[SevenNet-l3i5 (machine-learned potential)] Ni9GaGe2 (nickel gallium germanide) [I4/mmm], I4/mmm-type order, 56% pairs of dissimilar atoms: energy difference ΔE with respect to the P4/mmm ordered configuration = -0.415 meV per atom